crystal & symmetry & theory & calculated band gap [eV] \\
\hline
ZrSiC2 & #186 & PBEsol & 0.78 \\